According to r2SCAN with spin–orbit coupling, triclinic GaSe2 (P-1, #2) (remark: The undoped crystal's own electrons and holes change the coefficient by 10 μV/K or more up to 10¹⁸ per cm³ at 600 K and up to 10¹⁹ at 900 K, and the second set's often at heavier doping and lower temperature too. Those values, of which some even have their sign reversed, hang on the gap, and on giving electrons and holes the same relaxation time. r2SCAN usually makes a gap too narrow. HSE06 gives these bands a gap of 1.34 eV) has an electrical conductivity per relaxation time σ/τ of the undoped material at 600 K of 0.0077 ×10¹⁸ per Ω m s and an electrical conductivity per relaxation time σ/τ of the undoped material at 900 K of 0.15 ×10¹⁸ per Ω m s. According to r2SCAN with spin–orbit coupling, monoclinic Cu3PSe3S (Cm, #8) (remark: The undoped crystal's own electrons and holes change the coefficient by 10 μV/K or more up to 10¹⁹ per cm³ at 600 K and up to 10²⁰ at 900 K, and the second set's often at heavier doping and lower temperature too. Those values, of which some even have their sign reversed, hang on the gap, and on giving electrons and holes the same relaxation time. r2SCAN usually makes a gap too narrow. HSE06 gives these bands a gap of 1.10 eV) has an electrical conductivity per relaxation time σ/τ of the undoped material at 300 K of 0.00046 ×10¹⁸ per Ω m s, an electrical conductivity per relaxation time σ/τ of the undoped material at 600 K of 0.092 ×10¹⁸ per Ω m s and an electrical conductivity per relaxation time σ/τ of the undoped material at 900 K of 0.76 ×10¹⁸ per Ω m s. At the HSE06 with spin–orbit coupling level, rock-salt CaTe (Fm-3m, #225) shows an electrical conductivity per relaxation time σ/τ of the undoped material at 900 K of 3.5e-05 ×10¹⁸ per Ω m s. At the HSE06 with spin–orbit coupling level, hexagonal CaAgP (P-62m, #189) shows an electrical conductivity per relaxation time σ/τ of the undoped material at 300 K of 0.022 ×10¹⁸ per Ω m s, an electrical conductivity per relaxation time σ/τ of the undoped material at 600 K of 0.28 ×10¹⁸ per Ω m s and an electrical conductivity per relaxation time σ/τ of the undoped material at 900 K of 0.82 ×10¹⁸ per Ω m s.